DFT results

| crystal | symmetry | functional | result |
|---|---|---|---|
| Pd3Al | #221 | EAM (force field) | unit cell volume (4 atoms) 60.63 Å³ |
| Fe3Dy2B6 | #65 | PBE | unit cell volume 234.3 Å³; number of formula units Z 2 |
| 3R-ScAgO2 | - | PBEsol | unit cell volume (hexagonal axes, 12 atoms) 162.1 Å³; volume per atom 13.51 Å³ |
| Mn2Li14O9 | #147 | PET-OMat-S (machine-learned potential) | unit cell volume 241.9 Å³; number of atoms in the cell 25 |
| rock-salt AgCl | Fm-3m | PBE0 | unit cell volume (8 atoms) 175.7 Å³ |
| Zn3Pb2S3Se2 | #160 | PBEsol | unit cell volume (hexagonal axes, Z = 3) 755.2 Å³ |
| Tc3VTi6O20 | #109 | r²SCAN+U | unit cell volume 1271 Å³; number of atoms in the cell 120 |
| Mg3Sn3S4Se2 | P3m1 | r²SCAN | unit cell volume (Z = 1) 264.1 Å³ |
| GaAlNAs | R3m | PBE | unit cell volume (hexagonal axes, Z = 3) 205.7 Å³ |
| B2NSb | #187 | rev-vdW-DF2 | unit cell volume (4 atoms) 61.57 Å³ |
| Li4Sr2Ba | #71 | r²SCAN | unit cell volume 554.4 Å³; number of atoms in the cell 14 |
| Cd3SnBr8 | #187 | LDA | unit cell volume (Z = 1) 361.0 Å³ |
| rock-salt LaN | Fm-3m | PET-MAD-S 1.6 (machine-learned potential) | unit cell volume 143.4 Å³; number of atoms in the cell 8; volume per atom 17.92 Å³ |
| Sn4CuPd2 | #12 | r²SCAN | unit cell volume 292.2 Å³; number of formula units Z 2 |
| SrHgGeSe4 | Ama2 | r²SCAN+rVV10 | unit cell volume 777.6 Å³; number of atoms in the cell 28; volume per atom 27.77 Å³ |
| Sr2Ge3 | #92 | r²SCAN | unit cell volume 1142 Å³; number of formula units Z 8; volume per atom 28.55 Å³ |